LiInHfS4 (P4122), (110) surface, slab: large by the study of adsorption in HSE06 (starting from r2SCAN+rVV10's structures) => ΔE_ads(CO) at the HSE06 level -0.55 eV